First-principles data

| compound | symmetry | theory | calculated energy band gap [eV] |
|---|---|---|---|
| potassium cerium plutonium selenide K2Ce2PuSe6 | C2/m | HSE | 1.26 |